Calculated properties

At the r2SCAN+U level, monoclinic Rb2FePu3O12 (C2/m) shows an E_VBM − E_VBM(opposite spin) of 0.41 eV and a spin splitting between the conduction band edges of 0.35 eV.

According to r2SCAN, monoclinic Lu5Ir2 (C2/c) has a calculated Eg of 0.00 eV.

At the PBEsol level, tetragonal RhAuCd2In2 (P4mm) (1 + 1 superlattice) shows a near-Fermi-level density of states (DOS, window half-width ≈ 0.4 eV) of 0.481 states/eV per atom, a Voigt–Reuss–Hill shear modulus of 16.35 GPa, an E_VRH of 46.13 GPa, a frequency of the highest optical mode at Γ in the computed cell of 190.6 cm⁻¹, a Poisson's ratio (Voigt–Reuss–Hill average) of 0.411 and a vL (polycrystal) of 3.348 km/s.

At the r2SCAN+rVV10 level, rhombohedral Ni4Sb3Se5 (R3) shows a theoretical density of 7.57 g/cm^3, an energy relative to competing phases of 34 meV atom⁻¹, a cohesive energy per atom of 3.77 eV per atom and a density of states at the Fermi energy of 0.49 per eV per atom.

At the r2SCAN level, trigonal SrGeWO6 (P312) shows a V/N of 13.4 Å³/atom.

According to r2SCAN, tetragonal Zr2FeAu (P4/mmm) has a density of states at the Fermi level of 0.74 per eV per atom.

According to PBEsol, tetragonal Cs2Mg2PSb (P4mm) (remark: doubtful) has a static dielectric constant of 12.8.

According to r2SCAN, orthorhombic Na4H2O (Pbam) has a bandgap (r2SCAN, SOC not included) of 2.67 eV.

At the r2SCAN level, hexagonal La2Cu2SnSi (P-6m2) shows a La-site Vzz of -2.19 ×10²¹ V/m², a lanthanum electric field gradient (EFG) asymmetry parameter of 0.00, an unsigned quadrupole coupling constant (QCC) of La of 10.9 MHz, a frequency of the uppermost La NQR line of 2.33 MHz, a Sn-site Vzz of -0.91 ×10²¹ V/m² and a tin electric field gradient (EFG) asymmetry parameter of 0.00.

At the r2SCAN level, PdP2O7 (P21/c) (at 300 K) shows a cubic-to-harmonic force ratio in percent at classical thermal displacements of 13, a four-phonon share of heat-carrying phonon scattering in per cent of 19 and a percentage of lattice thermal conductivity from wave-like tunnelling of 7.

At the r2SCAN with HSE06 band edges level, N substituting for O (NO) in triclinic SrBi6O4(PO4)4 (P-1) (site 2i at 0.32 0.91 0.9) (remark: further charges may be stable) shows a N_unpaired (q = +3) of 2 and a N_unpaired (q = -1) of 0.00.

At the r2SCAN level, tetragonal Cs2NpF8 (I4/mmm) shows a modulus of the Np atomic spin moment with SO coupling of 0.85 μ_B and a net spin moment with SOC of 0.90 μB per formula unit.

At the r2SCAN level, KIn(TeO3)2 (Pnma) (at 300 K) shows a κph ∥ a of 1.2 W/(m K), a lattice thermal conductivity along the b axis of 2.2 W/(m K) and a κL along c of 0.97 W/(m K).

According to r2SCAN + spin-orbit coupling, monoclinic Ti(SeO3)2 (P2_1/c) has a valence-band spin splitting Δv of 0.00 meV, a VB spin-splitting coefficient α of 0.00 eV Å, a spin-orbit-induced spin splitting in the conduction band of 0.00 meV and a CB spin-splitting coefficient α of 0.00 eV Å.

According to r2SCAN, Sr3Cu2O5 (Immm) has a net spin moment of 0.00 μ_B/atom.

According to r2SCAN, the (0001) trigonal Sr9In3O2 surface (P-3m1) (In-terminated, with 3 Sr beneath) has an outward displacement of the outermost In atoms relative to the slab centre of -0.21 Å.

At the r2SCAN + spin-orbit coupling level, hexagonal Ba3Co(CN)3 (P6_3/m) (remark: The undoped crystal's own electrons and holes change the coefficient by 10 μV/K or more up to 10¹⁸ per cm³ at 600 K and up to 10¹⁹ at 900 K, and the second set's often at heavier doping and lower temperature too. Those values hang on the gap, and on giving electrons and holes the same relaxation time. r2SCAN usually makes a gap too narrow. HSE06 gives these bands a gap of 1.18 eV) shows an intrinsic carrier density at 600 K of 1.1e+17 per cm³ and an intrinsic carrier density at 900 K of 2.6e+18 per cm³.

According to SCAN, rhombohedral KNa2As (R3m) (remark: doubtful: it includes the strain energy of another functional's geometry) has a ΔHf of -0.45 eV per atom.

At the r2SCAN+rVV10 shifted to the HSE06 gap level, Rb3Ag2CeCl9 (P-3m1) shows a calculated onset–gap separation (E_onset − E_gap) of 0.34 eV, a photon energy at which the direct absorption coefficient reaches 10 μm⁻¹ of 1.44 eV, a direct optical absorption coefficient α at λ = 589 nm of 11 per μm and a theoretical maximum power conversion efficiency of a 0.5 μm thick solar cell from direct absorption of 22.3 %.

At the PBEsol level, orthorhombic K2MgH3F (Immm) (at 6 GPa) shows a lowest ω_opt(Γ) (< 0 if imaginary) of 126.4 cm⁻¹, a mean clamped-ion dielectric constant of 2.953 and an orientationally averaged refractive index in the long-wavelength limit of 1.718.

According to PET-OMat-S (machine-learned potential), tetragonal ordered Sr2.5Ca0.5Mg2 (P4/mmm) has a bulk modulus K of 16 GPa.

According to r2SCAN, tetragonal Ca2HfPt7As3 (I-4m2) has a σ_abs/V for a small spherical nanoparticle in water at λ = 400–700 nm of 15 μm²/μm³ and a σ_abs/V for a small spherical nanoparticle in water at λ = 700–1350 nm of 4.8 μm²/μm³.

According to r2SCAN+rVV10, a-Si-Al-Zn-La-O (cation ratio Si:Al:Zn:La = 47:25:16:12) (remark: a learned potential made the glass) has a mean Born effective charge of aluminum of 2.72 e, a mean Born effective charge of lanthanum of 3.91 e, a mean Born effective charge of oxygen of -1.79 e, a mean Born effective charge of silicon of 3.17 e and a mean Born effective charge of zinc of 2.07 e.

According to r2SCAN, orthorhombic HfVMo (Imma) has an average volume of hafnium atoms by Bader partitioning of 15.5 Å3, an average volume of vanadium atoms by Bader partitioning of 14.0 Å3 and an average volume of molybdenum atoms by Bader partitioning of 21.4 Å3.

According to LDA, AlB2-type scandium diboride (+3% uniaxial strain along [0001]) has a lowest ω_opt(Γ) (< 0 if imaginary) of 405.8 cm⁻¹.

According to r2SCAN+SOC, rhombohedral PrCuO3 (R-3c) has a near-Fermi-level density of states (DOS, window half-width ≈ 0.2 eV) of 1.010 states/eV per atom, a largest atomic spin magnetic moment of 1.577 μ_B and a largest absolute orbital contribution to an atom's magnetic moment of 0.642 μ_B.

According to r2SCAN, the (20-21) Zr3InC2 MAX phase surface has a specific surface energy of 1.98 J/m².

According to r2SCAN, trigonal CaRhIrP2 (P3_221) has an ab-plane effective electron mass of 1.4 mₑ and a me*[001] of 0.99 mₑ.

At the v2-sregTM level, tetragonal MnPd2Al (I4/mmm) shows a net spin moment of 1.03 μ_B/atom.

At the r2SCAN level, tetragonal BaFeIrAs2 (I-4m2) shows a net spin moment of 0.00 μ_B/atom.

According to HSE06, orthorhombic C4H10AuO2PSe2 (Iba2) has a calculated Eg^dir of 2.51 eV, a calculated SOC-corrected band gap of 2.36 eV and a calculated smallest same-k valence-to-conduction gap with SOC of 2.36 eV.

At the full matrix elements in PBEsol, on HSE06's bands level, NaCl-type barium oxide shows a full-matrix-element electron mobility of 45 cm²/(V s) and a hole mobility calculated with full matrix elements of 11 cm²/(V s).